With r2SCAN, we obtain for the V-Fe compound V₂Fe₃ (I4/mmm) a reflection dip wavelength λ_dip of 540 nm and a R_min at the reflectivity dip of 49 %.